Formula; Symmetry; Functional; Result
cesium gallium neptunium chloride (Cs2GaNpCl6); Fm-3m, #225; r2SCAN+rVV10; "cell volume V (40 atoms) 1378 Å³; volume per atom 34.45 Å³"
rhombohedral NaN3; -; BLYP+D3(BJ); "cell volume V (hexagonal axes) 170.6 Å³; number of formula units Z 3"
Pt4Mg3Al intermetallic; I4/mmm, #139; r2SCAN+SOC; cell volume V (Z = 2) 241.2 Å³
Al7GaN2As6; Pm, #6; DFT-PBEsol; "cell volume V 309.7 Å³; number of formula units Z 1"